Calculated properties

Within r²SCAN+U, tavorite vanadium fluorophosphate is found to have a ratio of bulk to shear moduli (K/G) of 1.40, a compressional wave velocity of 6.82 km s⁻¹, a transverse wave speed c_T of 4.13 km s⁻¹, a mean sound speed of 4.57 km s⁻¹, a Debye temperature of 601 K and a κ_min of 1.6 W/(m K).
cubic AgHf4S8 (F-43m) was studied in r2SCAN (remark: metallic, and in good metals electrons carry most of the heat), where its ratio of bulk to shear moduli (K/G) equals 2.49, its compressional wave velocity equals 4.04 km s⁻¹, its transverse wave speed c_T equals 2.07 km s⁻¹, its mean sound speed equals 2.32 km s⁻¹, its Debye temperature equals 244 K and its κ_min equals 0.57 W/(m K).